Calculated properties

compound & symmetry & method & result \\
\hline
In3IrMgLa & Pmma, #51 & r²SCAN & unscreened intraband plasma energy 3.52 eV; lowest of the three principal unscreened plasma energies 3.42 eV; first (lowest) plasmon energy 12.53 eV; α_s (opaque sample) 45 %; daylight transmittance of a 10 nm film 19 %; spectral width of the indefinite-permittivity range 0.00 eV \\
Ga2In3Y2 & Cmmm, #65 & r²SCAN & unscreened intraband plasma energy 4.68 eV; lowest of the three principal unscreened plasma energies 3.47 eV; first (lowest) plasmon energy 12.86 eV; localized surface plasmon resonance quality factor −ε_1/ε_2 at 633 nm 0.31; α_s (opaque sample) 34 %; daylight transmittance of a 10 nm film 19 % \\
AgCuCaSi2 & I-4m2, #119 & r²SCAN & unscreened intraband plasma energy 5.58 eV; lowest of the three principal unscreened plasma energies 5.28 eV; first (lowest) plasmon energy 14.06 eV; α_s (opaque sample) 45 %; daylight transmittance of a 10 nm film 44 %; spectral width of the indefinite-permittivity range 0.00 eV \\
Ag2Pd5Ti & I4/mmm, #139 & r²SCAN & unscreened intraband plasma energy 3.15 eV; lowest of the three principal unscreened plasma energies 2.99 eV; first (lowest) plasmon energy 8.07 eV; localized surface plasmon resonance quality factor −ε_1/ε_2 at 633 nm 0.10; α_s (opaque sample) 35 %; daylight transmittance of a 10 nm film 13 % \\